DFT results

[r2SCAN+U] calcium manganese fluoride CaMnF6 (R-3, no. 148): Λ_50 (r2SCAN+U phonon BTE, 300 K) = 11.2 nm, four-phonon contribution to the total scattering rate of heat-carrying phonons at 300 K (BTE, r2SCAN+U) = 33.7 %